Simulation summary

compound & space group & case & method & remark & result \\
\hline
HfTaSi & P4/mbm, #127 & - & r2SCAN & - & shear modulus G 129 GPa; Young's modulus 312 GPa \\
YHIBr & R3m, #160 & - & r2SCAN+rVV10 & - & magnitude of the Br quadrupole coupling constant 24.5 MHz; highest Br NQR frequency 12.2 MHz \\
Ta3Au2 & I4/mmm & - & SOGGA & - & density of states within about 0.4 eV of the Fermi energy 0.585 states/eV per atom \\
MnCoAl₅ & Cmcm, #63 & - & PBEsol & - & largest site-resolved magnetic moment 1.07 μB; net magnetization 0.00 T; unsigned degree of spin polarisation at EF 0.00 %; energy change from FM to the most stable non-FM ordering -21 meV per magnetic atom \\
NiAs-type PtSn & P6₃/mmc, #194 & -1.5% biaxial strain in the (0001) plane & revTPSS & - & density of states within about 0.2 eV of the Fermi energy 0.352 states/eV per atom; mean Fermi speed 9.884 10⁵ m/s; elastic strain energy 7.940 meV/atom; mean in-plane normal stress in the tension-positive convention -4.284 GPa \\
Mg₅STe₄ & I4̄m2, #119 & - & r2SCAN & - & mean atomic volume 31.2 Å³/atom \\
Na₁₅Sn₄ReO₁₈F₂ & P1̄, #2 & - & GW (G0W0@HSE06) & - & calculated VBM–CBM gap 5.27 eV \\
La3RhGa3 & C2/m & - & r2SCAN & - & per-atom electron population of the occupied Ga(4s) states 1.1; barycentre of the filled part of the Ga 4s band referenced to the Fermi energy -6.13 eV; per-atom electron population of the occupied Ga(4p) states 2.1; barycentre of the filled part of the Ga 4p band referenced to the Fermi energy -1.79 eV \\
glassy Ge₁₀Te₁₀Se₈₀ (at.%) & - & - & r2SCAN+rVV10 & a learned potential made the glass; its conductivities tend to be high & glass-limit thermal conductivity at 300 K from Cahill's formula 0.22 W m-1 K-1; high-temperature minimum thermal conductivity (Cahill model) 0.22 W m-1 K-1; longitudinal sound velocity vl 1.96 km s⁻¹; transverse sound speed cT 1.03 km s⁻¹ \\
Pb₃ZrTi₂O₉ & Cm, #8 & - & r2SCAN & signs depend on the cell's orientation & 23 component of the linear electro-optic tensor r 9.29 pm/V; 51 component of the linear electro-optic tensor r -8.25 pm/V; 21 component of the linear electro-optic tensor r -5.09 pm/V; 31 component of the linear electro-optic tensor r 1.58 pm/V \\
NaZnInCl₄ & P2₁/m, #11 & - & r2SCAN+rVV10 & - & valence-band hole effective mass at an angle of 5° to c 0.66 mₑ; hole mass along the b-axis 1.7 mₑ; hole mass 5° off the bc-plane normal 3.1 mₑ \\
ZrNb₂Ge₆ & C222, #21 & - & r2SCAN & - & D_calc 7.85 g/cc; energy above the convex hull of competing phases 45 meV/atom; cohesive energy of the solid 5.05 eV per atom; density of states at the Fermi energy 0.21 per eV per atom \\